First-principles data

SrBi5 (P4/mmm, #123) by DFT-r2SCAN -> total spin moment 0.00 μB/formula unit
awaruite (FeNi3) by BEEF-vdW -> total spin moment 4.91 μB/formula unit
Li3LaGa2 (C2/m, #12) by DFT-r2SCAN -> total spin moment 0.00 μB/formula unit
alpha-MnMoO4 by PBE+D3 (remark: D3 may have made this false; in its own antiferromagnetic order) -> total spin moment 0.00 μB/formula unit
BaTaCoO6 (P312, #149) by DFT-HSE06 (remark: another spin order may be lower) -> total spin moment 2.00 μB/formula unit
CoOsSb4 (C2/m, #12) by DFT-r2SCAN -> total spin moment 0.00 μB/formula unit
hedenbergite (CaFeSi2O6) by r2SCAN+U (remark: in its own antiferromagnetic order) -> total spin moment 0.00 μB/formula unit
ZnSnCl6 (P312, #149) by r2SCAN+rVV10 -> total spin moment 0.00 μB/formula unit